DFT results

According to DFT (PBE), Li3Ca4Ag in #229 has a volumetric mass density of 2.06 g/cm3, an energy relative to competing phases of 43 meV atom⁻¹, an E_coh per atom of 1.94 eV atom⁻¹ and a DOS at the Fermi level of 0.92 per eV per atom.

At the G₀W₀@r2SCAN level, Cd2SiS4 in #121 (start: r²SCAN) shows a smallest direct quasiparticle gap from G0W0 on top of r2SCAN of 4.10 eV and a direct QP gap minus fundamental QP gap (G_0W_0 from r2SCAN) of 0.45 eV.